Calculated properties

When C$_{12}$H$_{7}$F$_{4}$I$_{2}$NO in P-1 is calculated with r²SCAN+rVV10, the electron band mass is 3.10 m_0.

We ran r2SCAN meta-GGA on a germanium-site vacancy complexed with substitutional silicon on the germanium site in rutile germanium(IV) oxide in P4$_{2}$/mnm (remark: Si_Ge–v_Ge can rearrange into a lower defect) and found that its E(2−/3−) - E$_{VBM}$ is 0.95 eV.